Computed values

formula & space group & method & distance to the convex hull [meV atom⁻¹] & cohesive energy [eV per atom] & theoretical density [g/cc] \\
\hline
Ca(BF$_{4}$)F & C2/c, No. 15 & DFT-r2SCAN & 74 & 5.36 & 2.27 \\